Computed values

formula & space group & case & theory & remark & result \\
\hline
MgS2O7 & P-1 & Li on Mg's site, site 1a at 0 0 0 & DD-RSH-CAM & further charges may be stable & (0/-) acceptor level above the valence band 3.14 eV; (0/-) acceptor level below the conduction band 8.30 eV \\
Ag1 Au1 In1 Sr1 & R3m & - & r²SCAN & - & K$_0$ 46 GPa \\
Ni3Zn & I4/mmm & - & r²SCAN & - & CIELAB lightness L* 86; a* (CIELAB colour) -1; CIELAB b* 6; CIE 1976 a,b chroma 6 \\
Al1 Cs6 Sb3 & P2$_1$/m & - & r²SCAN+rVV10 & - & average on-site force constant of Cs 25 N/m; average on-site force constant of Al 105 N/m; average on-site force constant of Sb 61 N/m \\
ordered Rb$_2$Te$_{0.5}$S$_{0.5}$ & P4/mmm & - & r²SCAN+rVV10 & - & theoretical minimum direct band gap 2.13 eV; theoretical E$_g$^SOC 1.98 eV \\
P2 Sb1 Se6 Tl1 & P2$_1$ & - & r²SCAN + spin-orbit coupling & - & spin-splitting energy ΔE (VB) 15 meV; k-linear spin-splitting coefficient of the valence band 0.18 eV Å; magnitude of the conduction-band spin splitting 140 meV; linear spin-splitting coefficient of the conduction band 1.1 eV Å \\
AgCuZnSiTe4 & I-4 & Te vacancy, in the growth that favours it most & r²SCAN+rVV10 with HSE06 band edges & - & formation energy at the VBM for charge state +1 2.77 eV; formation energy at the VBM for charge state 0 2.22 eV; formation energy at the VBM for charge state -1 3.11 eV; formation energy at the VBM for charge state -2 3.66 eV \\
Ga8 Ho3 In1 Ru3 & Pm-3m & - & PBEsol+DMFT at 600 K with a fixed double counting & 4f levels left out & percentage of magnetic-ion-derived states at the poorer edge of the DMFT gap E$_g$, reported as 0 if E$_g$ is zero or set by a wide band 0.00 % \\
Li4Be3(PO4)3Br & P-43n & - & r²SCAN & without LO-TO splitting & ω$_{max}$(Γ) 1160 cm⁻¹ \\
Mg1 Pd9 Sn2 & P4/mmm & - & r²SCAN & - & plasma energy ħω_p 3.63 eV; root-mean-square Fermi velocity 3.54 ×10⁵ m/s; ρ$_0$ × λ 15.3 ×10⁻¹⁶ Ω m²; lowest plasma frequency ω$_p$ 3.39 eV; maximum plasma frequency 3.74 eV; figure of merit ρλ along the optimal transport axis 15.3 ×10⁻¹⁶ Ω m² \\
La2Rh3Bi2 & I213 & - & r²SCAN & - & K$_0$ 69 GPa \\
cubic BAs & F-43m & C on As's site next to C on As's site & HSE & - & (0/2-) transition level above the valence band 0.38 eV; (0/2-) transition level below the conduction band 1.45 eV \\